Calculated properties

cesium dimolybdate (C2/m) by HSE06 hybrid DFT → computed lowest direct bandgap 5.25 eV, computed E_gap with SO coupling 5.15 eV
a-Si–Sb–Se (19 at.% Si, 27 at.% Sb and 54 at.% Se) by r2SCAN+rVV10 (remark: a learned potential made the glass; this method failed its lab check; its conductivities tend to be low) → thermal conductivity at 100 K from Allen-Feldman theory 0.113 W/(m K), thermal conductivity at 150 K from Allen-Feldman theory 0.120 W/(m K), thermal conductivity at 200 K from Allen-Feldman theory 0.123 W/(m K), thermal conductivity at 250 K from Allen-Feldman theory 0.125 W/(m K), thermal conductivity at 400 K from Allen-Feldman theory 0.127 W/(m K), thermal conductivity at 500 K from Allen-Feldman theory 0.128 W/(m K)
LaPdGa (P-62m) by r2SCAN meta-GGA → real permittivity ε′ at 633 nm 0.10, imaginary part of the dielectric function at 633 nm 21
FeRhPd6 (P4/mmm) by r2SCAN meta-GGA → bare intraband plasma frequency ħω_p 5.12 eV, lowest principal unscreened plasma frequency 4.85 eV, lowest plasmon excitation energy 7.87 eV, plasmonic figure of merit −ε′/ε″ at 633 nm 0.53, solar-weighted absorptance of an optically thick sample 28 %, visible light transmittance of a 10 nm film 16 %
Ag8GeS6 (Pna2_1), silver vacancy defect, 4a position (0.01, 0.02, 0), optimal growth conditions for forming this defect by r2SCAN with HSE06 band edges → formation energy (charge 0, Fermi level at VBM) 0.96 eV, formation energy (charge -1, Fermi level at VBM) 1.02 eV
Y2Ga2Sn (Cmmm) by r2SCAN meta-GGA → number of electrons in occupied 5s states per Sn atom 1.3, occupied Sn 5s band center relative to the Fermi level -7.61 eV, number of electrons in occupied 5p states per Sn atom 2.9, occupied Sn 5p band center relative to the Fermi level -2.53 eV
SrSnAs (P4/nmm) by r2SCAN+rVV10 → R(450 nm) 31 %, R(550 nm) 42 %, R(633 nm) 47 %, R(650 nm) 45 %
Y6NiBr10 (P-1) by HSE06+SOC → Seebeck coefficient at zero doping and T = 600 K -353 μV/K, Seebeck coefficient at zero doping and T = 900 K -319 μV/K
KMgVBr6 (C2/c) by r2SCAN+U+rVV10 → V_zz(K) -0.81 ×10²¹ V/m², EFG asymmetry (K) 0.19, K quadrupolar coupling magnitude 1.19 MHz, frequency of the uppermost K NQR line 0.596 MHz, V_zz(Mg) 0.145 ×10²¹ V/m², EFG asymmetry (Mg) 0.58
InSbO2F4 (P2/c) by HSE06 hybrid DFT → computed lowest direct bandgap 3.33 eV, computed E_gap with SO coupling 3.33 eV
Ca5Rh2Bi (I4/mcm) by r2SCAN meta-GGA → ρλ along the worst axis 45.8 ×10⁻¹⁶ Ω m², spin polarization of the current -3 %
Mg2RhB6 (Pbam) by r2SCAN meta-GGA → real permittivity ε′ at 633 nm 14, imaginary part of the dielectric function at 633 nm 14
LaScTe3 (Pnma) by r2SCAN+rVV10 → average QTAIM charge of La 1.74 e, average QTAIM charge of Sc 1.67 e, average QTAIM charge of Te -1.14 e
Tl2U3OsO12 (Cm), Mössbauer hyperfine parameters of 189Os by r2SCAN meta-GGA → Os Mössbauer isomer shift with respect to the ¹⁸⁹Ir source -0.28 mm/s
Ho2Ru3Ge5 (Ibam) by r2SCAN+DMFT at 600 K with a fixed double counting (remark: 4f levels left out) → magnetic-ion contribution to the states at the poorer edge of the DMFT gap (0 if there is no gap or a wide band sets it) 0.00 %
Ni3InGe2 (P6/mmm) by r2SCAN meta-GGA → dip position in the reflection spectrum 440 nm, reflectivity at the bottom of the spectral dip 35 %
largely disordered Tc3Zr on amorphous Al2O3 with 7 O/nm² between them by r2SCAN with HSE06 band edges (remark: a learned potential made the glass; doubtful) → p-type barrier height 3.642 eV
SrAl2As2O7 (R-3c), temperature: 300 by r2SCAN meta-GGA → κ_lat along the highest-conductivity axis (T = 300 K, r²SCAN) 4.33 W/(m K), average LTC at 300 K excluding isotope scattering, from r2SCAN Boltzmann transport calculations 3.72 W/(m K), fractional four-phonon contribution to the inverse lifetime of heat-carrying phonons at 300 K from Boltzmann transport theory at the r2SCAN level 10.0 %, phonon mean free path at 50% cumulative lattice thermal conductivity at 300 K (BTE, r2SCAN) 19.4 nm, r2SCAN-BTE κ_l ∥ a at 300 K 4.33 W/(m K), BTE-calculated b-direction phonon thermal conductivity κ_ph at 300 K in r2SCAN 4.33 W/(m K)
ZrP2S7 (Fddd) by r2SCAN+rVV10 → elastic stiffness C11 23.0 GPa, elastic stiffness C12 13.4 GPa, elastic stiffness C13 5.3 GPa, elastic stiffness C22 38.0 GPa, elastic stiffness C23 8.8 GPa, elastic stiffness C33 74.8 GPa
RbLiNpTe3 (Cmcm), 237Np Mössbauer spectrum by r2SCAN+rVV10 → Np Mössbauer isomer shift with respect to NpAl2 5 mm/s
MnCo3Ga2 (Cmmm) by DFT (PBEsol) → volume 11.5 A^3/atom
Mn3FeGe2 (Ibam) by PBEsol+DMFT at 600 K with a fixed double counting → magnetic-ion contribution to the states at the poorer edge of the DMFT gap (0 if there is no gap or a wide band sets it) 0.00 %, DMFT lasting moment m averaged over the Mn sites 3.12 Bohr magnetons
NbVNi14 (P4/mmm) by r2SCAN meta-GGA → ΔE_f -0.09 eV/atom
arsenopyrite-type RuSbS, (100) face, Sb termination above Ru, from the bulk band edges by HSE06 hybrid DFT → surface EA 3.67 eV